r²SCAN predicts that the Mössbauer signal from 119Sn nuclei in Ca₆Cu₂Sn₇ (C2/m) has a mean IS (vs. CaSnO₃ or SnO₂) of 2.01 mm/s.
r²SCAN gives the 119Sn Mössbauer spectrum of La4GaSn3 (Pmm2) a mean IS (vs. CaSnO₃ or SnO₂) of 1.93 mm/s.
r²SCAN predicts that the 119Sn Mössbauer spectrum of kagome Fe3Sn2 (R-3m) has a mean IS (vs. CaSnO₃ or SnO₂) of 1.83 mm/s.
r²SCAN gives the Mössbauer signal from 119Sn nuclei in La₂Ir₃CuSn₄ (P4̄m2) a mean IS (vs. CaSnO₃ or SnO₂) of 1.57 mm/s.